DFT results

AgAuAs2Te2 (space group C2) by r2SCAN+rVV10 → formation energy -0.01 eV atom⁻¹
monoclinic La1 O9 Ta3 (space group C2/m) by r2SCAN shifted to the HSE06 gap → threshold energy for direct absorption of 1 per micrometer 4.37 eV, calculated absorption onset relative to the band gap 0.55 eV, threshold energy for direct absorption of 10 per micrometer 4.96 eV, linear absorption coefficient (direct transitions, 589 nm) 0.00 per μm, η_max of an ideal 0.5 μm thick solar cell (direct transitions only) 0.0 %